Simulation summary

Task: estimate the r²SCAN+rVV10 result for monoclinic RuAgRbCl₆ (space group C2).
Answer: net spin moment 0.2 Bohr magnetons per atom

Q: What does r2SCAN give for La2NiSnO6 (space group P21/c)?
A: The net spin moment is 0.0 Bohr magnetons per atom.